* BiIn₄ (space group P-3m1, trigonal): r²SCAN+rVV10 average volume per atom 27.2 Å³ per atom
* In2TiSe3 (space group P21/m): TPSS (remark: doubtful: it includes the strain energy of another functional's geometry) ΔHf -0.72 eV/atom
* chalcopyrite BeSnAs2 (space group I-42d): HSE06 + SOC Seebeck coefficient along a at zero doping and T = 600 K -230 μV/K, Seebeck coefficient along a at zero doping and T = 900 K -160 μV/K, intrinsic Scc(600 K) 750 μV/K, intrinsic Scc(900 K) 470 μV/K
* P-AlTi₃C, uniaxial [110] strain of +2.25%: r²SCAN calculated energy band gap 0.00 eV
* Ga₄Ba₃Si₂ (space group C2/m, monoclinic): r²SCAN stiffness matrix element C11 92.4 GPa, stiffness matrix element C12 22.2 GPa, stiffness matrix element C13 24.4 GPa, stiffness matrix element C22 113 GPa, stiffness matrix element C23 23.0 GPa, stiffness matrix element C33 101 GPa
* K₂SbCl₅ (space group P2₁/c, monoclinic): r²SCAN+rVV10 stiffness matrix element C44 5.5 GPa, stiffness matrix element C55 11.2 GPa, stiffness matrix element C66 6.9 GPa, stiffness matrix element C15 -4.3 GPa, stiffness matrix element C25 0.5 GPa, stiffness matrix element C35 -3.7 GPa
* Yb(NH2)2 (space group I41/amd): r²SCAN optical reflectivity R at 450 nm 7 %, optical reflectivity R at 550 nm 11 %, optical reflectivity R at 633 nm 12 %, optical reflectivity R at 650 nm 12 %
* Zr5As4 (space group P63/mcm): optB88-vdW (remark: doubtful: it includes the strain energy of another functional's geometry) ΔHf -0.98 eV/atom
* TiHf₂S₆ (space group C2/m, monoclinic): r²SCAN + SOC (remark: The undoped crystal's own electrons and holes change the coefficient by 10 μV/K or more up to 10¹⁸ per cm³ at 600 K and up to 10¹⁹ at 900 K, and the second set's often at heavier doping and lower temperature too. Those values hang on the gap, and on giving electrons and holes the same relaxation time. r2SCAN usually makes a gap too narrow. HSE06 gives these bands a gap of 1.28 eV) intrinsic Seebeck coefficient along the direction of highest electrical conductivity at 600 K -432 μV/K, intrinsic Seebeck coefficient along the direction of highest electrical conductivity at 900 K -228 μV/K, Seebeck coefficient S of the undoped material at 600 K along the axis of second-highest conductivity 627 μV/K, Seebeck coefficient S of the undoped material at 900 K along the axis of second-highest conductivity 461 μV/K, Seebeck coefficient S of the undoped material at 600 K along the principal axis of lowest conductivity 362 μV/K, Seebeck coefficient S of the undoped material at 900 K along the principal axis of lowest conductivity 265 μV/K
* beta-Si₃N₄ (space group P6₃/m, hexagonal), C_Si–Vac_N pair: HSE06 (remark: C_Si–v_N(-3) can rearrange into a lower defect; C_Si–v_N can rearrange into a lower defect; C_Si(-4) can rearrange into a lower defect; some electrons of C_Si(-4) may be the host's own; C_Si(-4) may not be converged) binding energy of the complex for n-type limit, EF = Ec (energy released on pairing) -0.20 eV
* TaMnBa₂O₆ (space group I4/mmm, tetragonal), temperature: 600 K: r²SCAN+U κph 3.4 W m⁻¹ K⁻¹, monoisotopic lattice thermal conductivity 3.4 W m⁻¹ K⁻¹, lattice thermal conductivity κL for 100 nm grains 2.8 W m⁻¹ K⁻¹, thermal diffusivity α (lattice only) 1.2 mm²/s, constant-volume heat capacity 2.90 MJ/(m³ K), heat-capacity-weighted anharmonic phonon linewidth as a percentage of frequency 4.0
* Pu₂CeCa₃N₆ (space group C2/m, monoclinic): r²SCAN total magnetic moment per atom 0.67 Bohr magnetons per atom